DFT results

Q: What does r²SCAN with HSE06 band edges give for Ge on C's site in 4H-SiC in P63mc (site 2b at 1/3 2/3 0.44) (remark: further charges may be stable)?
A: The emission width at 300 K (electron capture at charge +1) is 0.38 eV.

Q: What does r²SCAN+rVV10 with HSE06 band edges give for substitutional Cl on the O site (Cl_{O}) in triclinic C14H11LiO4 in No. 2 (crystallographic site 2i, (x, y, z) = (0.34, 0.28, 0.1))?
A: The emission width at 300 K (hole capture at charge 0) is 0.70 eV.

Q: What does r²SCAN+rVV10 with HSE06 band edges give for substitutional F on the S site (F_{S}) in orthorhombic WMoS4 in No. 38 (4d position, fractional coordinates 0, 0.12, 0.33)?
A: The emission width at 300 K (electron capture at charge +1) is 0.29 eV.

Q: What does r²SCAN+rVV10 with HSE06 band edges give for a missing Se atom (V_{Se}) in monoclinic arsenic selenide in No. 14 (Wyck. 4e, frac. coords [0.13, 0.62, 0.6]) (remark: further charges may be stable)?
A: The emission width at 300 K (electron capture at charge +2) is 0.40 eV.

Task: estimate the r²SCAN with HSE06 band edges result for substitutional Y on the Hf site (Y_{Hf}) in HZO (HfZrO4) in No. 4.
Answer: emission width at 300 K (electron capture at charge 0) 0.65 eV

Task: estimate the r²SCAN+rVV10 with HSE06 band edges result for a missing Al atom (V_{Al}) in monoclinic AlICl6 in No. 4.
Answer: emission width at 300 K (electron capture at charge 0) 0.29 eV

Q: What does r²SCAN with HSE06 band edges give for substitutional N on the S site (N_{S}) in tetragonal Zn3P2S8 in No. 118 (crystallographic site 8i, (x, y, z) = (0.02, 0.75, 0.86)) (remark: further charges may be stable)?
A: The emission width at 300 K (electron capture at charge 0) is 0.51 eV.

Task: estimate the r²SCAN with HSE06 band edges result for substitutional N on the O site (N_{O}) in β-trilithium phosphate (4b (0.21, 0.69, 0.4)).
Answer: emission width at 300 K (electron capture at charge 0) 0.89 eV

Task: estimate the r²SCAN with HSE06 band edges result for substitutional N on the O site (N_{O}) in tetragonal Li5TlO4 in No. 137 (8g site at (0.25, 0.64, 0.02)).
Answer: emission width at 300 K (electron capture at charge 0) 0.48 eV

Q: What does DFT-HSE06 give for antisite Mo on the S sublattice (Mo_{S}) in 2H-molybdenum disulphide (remark: The perfect crystal gains by a distortion that a defect or a carrier set off in another calculation, so it is probably unstable at 0 K, and these numbers are for the undistorted form)?
A: The emission width at 300 K (electron capture at charge +1) is 0.18 eV.

Task: estimate the r²SCAN with HSE06 band edges result for O vacancy in Ba5Ta4O15 in P-3m1 (site 6i at 0.16 0.84 0.39) (remark: further charges may be stable).
Answer: emission width at 300 K (hole capture at charge +1) 0.71 eV

Q: What does r²SCAN with HSE06 band edges give for substitutional Cl on the Se site (Cl_{Se}) in pyrite-type MgSe2 (remark: further charges may be stable)?
A: The emission width at 300 K (electron capture at charge 0) is 0.37 eV.

Task: estimate the DFT-HSE06 result for Sb on Ga's site in wurtzite GaN in P63mc (remark: further charges may be stable).
Answer: emission width at 300 K (hole capture at charge +1) 0.60 eV

Q: What does r²SCAN with HSE06 band edges give for substitutional C on the O site (C_{O}) in monoclinic lanthanum metaborate (LaB3O6) in No. 15 (8f (0.1, 0.31, 0.99))?
A: The emission width at 300 K (hole capture at charge -2) is 0.84 eV.

Task: estimate the r²SCAN with HSE06 band edges result for substitutional Tb on the Na site (Tb_{Na}) in orthorhombic KNaS in No. 62 (remark: further charges may be stable).
Answer: emission width at 300 K (hole capture at charge +1) 0.47 eV

Q: What does r²SCAN with HSE06 band edges give for substitutional Si on the vanadium site (Si_{V}) in cubic hafnium pyrovanadate in No. 205 (remark: further charges may be stable)?
A: The emission width at 300 K (electron capture at charge 0) is 0.70 eV.

Task: estimate the r²SCAN with HSE06 band edges result for a native Tm interstitial (Tm_{i}) in rhombohedral RbTmO2 in No. 166 (remark: further charges may be stable).
Answer: emission width at 300 K (hole capture at charge +1) 0.46 eV

Task: estimate the r²SCAN+rVV10 with HSE06 band edges result for antisite S on the Cd sublattice (S_{Cd}) in rhombohedral Cd5SeS4 in No. 160 (Wyckoff position 3a (0, 0, 0.8)) (remark: further charges may be stable).
Answer: emission width at 300 K (electron capture at charge +1) 0.40 eV

Task: estimate the r²SCAN with HSE06 band edges result for S on F's site in AgBiF4 in P4/mmm.
Answer: emission width at 300 K (electron capture at charge 0) 0.59 eV

Q: What does r²SCAN with HSE06 band edges give for antisite S on the Zn sublattice (S_{Zn}) in monoclinic Zn3SeS2 in No. 9 (Wyckoff position 4a (0.02, 0.41, 0.01))?
A: The emission width at 300 K (hole capture at charge -1) is 0.52 eV.

Q: What does DFT-HSE06 give for substitutional Sb on the Sn site (Sb_{Sn}) in kesterite-type CZTSe?
A: The emission width at 300 K (hole capture at charge 0) is 0.26 eV.

Task: estimate the r²SCAN with HSE06 band edges result for Mg on Tm's site in TmMoO4F in C2/m (remark: further charges may be stable).
Answer: emission width at 300 K (electron capture at charge 0) 0.93 eV

Q: What does r²SCAN with HSE06 band edges give for Al on Ti's site in Zn2Ti3O8 in P4332 (remark: further charges may be stable)?
A: The emission width at 300 K (electron capture at charge 0) is 0.68 eV.

Task: estimate the r²SCAN with HSE06 band edges result for Zr on Y's site in Y2ZnS4 in Pnma (site 4a at 0 0 0).
Answer: emission width at 300 K (hole capture at charge 0) 0.37 eV

Task: estimate the r²SCAN with HSE06 band edges result for Mg vacancy in MgSO4 in Cmcm (remark: further charges may be stable).
Answer: emission width at 300 K (electron capture at charge -1) 1.00 eV

Task: estimate the r²SCAN with HSE06 band edges result for substitutional Li on the Sr site (Li_{Sr}) in cubic Ba2SrSeO6 in No. 225.
Answer: emission width at 300 K (electron capture at charge 0) 0.64 eV

Q: What does r²SCAN with HSE06 band edges give for W on Ta's site in Ag7TaS6 in Pc (remark: further charges may be stable)?
A: The emission width at 300 K (hole capture at charge 0) is 0.26 eV.

Task: estimate the r²SCAN with HSE06 band edges result for N on O's site in GeSi3O8 in P3221 (site 6c at 0.06 0.85 0.56) (remark: further charges may be stable).
Answer: emission width at 300 K (hole capture at charge -1) 0.79 eV

Q: What does r²SCAN with HSE06 band edges give for a Cr interstitial (Cr_{i}) in bixbyite scandia (remark: further charges may be stable)?
A: The emission width at 300 K (hole capture at charge +1) is 0.56 eV.

Task: estimate the r²SCAN with HSE06 band edges result for F on O's site in Ba3(AsO4)2 in R-3m (site 6c at 0 0 0.33).
Answer: emission width at 300 K (hole capture at charge -1) 0.74 eV

Q: What does r²SCAN with HSE06 band edges give for Na vacancy in NaAu(IO3)4 in P1?
A: The emission width at 300 K (electron capture at charge 0) is 0.63 eV.

Q: What does DFT-HSE06 give for substitutional P on the S site (P_{S}) in hexagonal zinc sulphide?
A: The emission width at 300 K (electron capture at charge 0) is 0.37 eV.